compound; functional; remark; instantaneous local moment (DFT+DMFT) [μB]; long-time local moment from DMFT [μB]; DMFT bandgap E_g in the PM phase [eV]
pyrochlore Dy₂V₂O₇; PBEsol+DMFT at 600 K, paramagnetic; "4f moments left out; 4f levels left out"; 1.522; 0.99; 0.3